First-principles data

We ran r2SCAN on ScRh<sub>2</sub>Zn (P4/mmm) and found that its 3d orbital population per Sc atom (occupied states) is 1.9, its occupied Sc 3d band center relative to the Fermi level is -2.69 eV, its 4d orbital population per Rh atom (occupied states) is 8.6, its occupied Rh 4d band center relative to the Fermi level is -2.30 eV, its 3d orbital population per Zn atom (occupied states) is 10 and its occupied Zn 3d band center relative to the Fermi level is -6.81 eV. When Th5Ge4S (I4/m) is calculated with r2SCAN, the volume is 27.5 Å3/atom. When SnPb3S3Se (R3m) is calculated with LDA, the wavenumber of the lowest-lying optical phonon at the Brillouin zone centre (negative if imaginary) is 32.49 cm-1. We ran r2SCAN + SOC on holes in Sr4Al6CrO16 (I-4m2) and found that its Seebeck coefficient S at T = 600 K and doping concentration 1e+18 cm⁻³ is 662 μV K⁻¹, its Seebeck coefficient S at T = 600 K and doping concentration 1e+19 cm⁻³ is 464 μV K⁻¹, its Seebeck coefficient S at T = 600 K and doping concentration 1e+20 cm⁻³ is 270 μV K⁻¹ and its Seebeck coefficient S at T = 600 K and doping concentration 1e+21 cm⁻³ is 93 μV K⁻¹. We ran HSE06 + SOC on the MgSe/InP heterojunction, (110) orientation, at the in-plane lattice constant of InP (remark: this method failed a lab check: barrier for electrons) and found that its conduction band offset (second layer relative to the first layer) is -0.768 eV. We ran r2SCAN on Zr<sub>12</sub>Tl<sub>3</sub>Sn (Pmmm) and found that its volume is 22.5 Å3/atom. We ran r2SCAN on Y2Ga8Al (P4/mmm) and found that its maximum ρλ over the transport axes is 14.8 ×10⁻¹⁶ Ω m². When Ta4GeC2As (P-6m2) is calculated with r2SCAN, the DOS(E<sub>F</sub>) is 0.23 per eV per atom.